Na6TeO6 (R-3) by DFT-r2SCAN => cell volume V (hexagonal axes, 39 atoms) 504.7 Å³, volume per atom 12.94 Å³
Ni3Ga4 (C2/m) by SevenNet-0 (machine-learned potential) => cell volume 203.1 Å³, number of atoms in the cell 14, volume per atom 14.51 Å³
Cl2 K1 N4 Na3 (Cm, no. 8) by DFT (LDA) => unit cell volume 338.1 Å³, number of formula units Z 2, volume per atom 16.90 Å³
Mg1 O6 Sr2 Te1 (C2/m, no. 12) by PET-OMAD-S (machine-learned potential) => volume of the unit cell 254.9 Å³, number of atoms in the cell 20, volume per atom 12.74 Å³